First-principles data

DFT-PBEsol gives EuWO4 in I41/a a spin moment of Eu of 6.54 μB and a spin moment of W of 0.09 μB. r²SCAN+rVV10 predicts that HgZnSe2 in I-42d (at 300 K) has a lattice thermal conductivity (a) of 0.81 W/(m K), a lattice thermal conductivity (b) of 0.81 W/(m K) and a lattice thermal conductivity (c) of 0.92 W/(m K).